First-principles data

[DFT-r2SCAN] HfTi2N3 (space group C2/m), -1% biaxial strain in the (010) plane: longest center-to-vertex distance in the Ti coordination polyhedron = 2.243 Å, strain perpendicular to the (010) plane = 0.416 %